Compound; Space group; Method; Enthalpy of formation [eV atom⁻¹]
half-Heusler HfPtGe; F4̄3m, cubic; PET-MAD-S 1.6+D3(BJ) (machine-learned potential); -1.06
ZrPtGe; F4̄3m, cubic; PBEsol; -1.04
LaGe₃; R3̄m, rhombohedral; r²SCAN; -0.47
MnO(OH)₂ (manganous acid); P1, triclinic; r²SCAN+rVV10; -1.54